At the r2SCAN+rVV10 level, Zr3Ti3W4Se17S3 [P3] shows a unit cell volume (30 atoms) of 688.5 Å³.

According to rev-vdW-DF2, Bi2MnGeTe5 [P3m1] has a volume of the unit cell of 274.7 Å³ and a number of formula units Z of 1.